Simulation summary

Q: What does r²SCAN+U give for Li4Ni2OF7 in #8?
A: The unit cell volume is 284.5 Å³ and the number of formula units Z is 2.

Task: estimate the PET-OMAD-S (machine-learned potential) result for HfWO4 in #7.
Answer: unit cell volume (12 atoms) 129.3 Å³

Q: What does DFT-r2SCAN give for Y4Mg2Se3S5 in #160?
A: The unit cell volume (hexagonal axes) is 1088 Å³, the number of formula units Z is 3 and the volume per atom is 25.90 Å³.

Q: What does DFT-PBE give for cubic niobium(IV) carbide?
A: The unit cell volume is 90.08 Å³, the number of formula units Z is 4 and the volume per atom is 11.26 Å³.

Task: estimate the DFT-r2SCAN result for Y3Co8Zn in #160.
Answer: unit cell volume (hexagonal axes) 530.3 Å³ and number of formula units Z 3

Task: estimate the r²SCAN+rVV10 result for Cr2SnTe5 in #11.
Answer: unit cell volume (Z = 6) 1316 Å³

Q: What does r²SCAN+rVV10 give for YIrCu in #62?
A: The unit cell volume is 214.3 Å³ and the number of atoms in the cell is 12.

Task: estimate the DFT-PBE result for Ni3Cu3Sn2 in #25.
Answer: unit cell volume (8 atoms) 109.6 Å³

Task: estimate the DFT-PBEsol result for Ge3P2As in #12.
Answer: unit cell volume (Z = 4) 487.5 Å³

Task: estimate the DFT-r2SCAN result for PaSbO4 in #141.
Answer: unit cell volume 316.6 Å³, number of formula units Z 4 and volume per atom 13.19 Å³

Task: estimate the DFT-PBE result for CsCu4S3 in #123.
Answer: unit cell volume (Z = 1) 153.4 Å³

Q: What does r²SCAN+rVV10 give for CuC3N4H5S in P21/c?
A: The unit cell volume (56 atoms) is 565.6 Å³.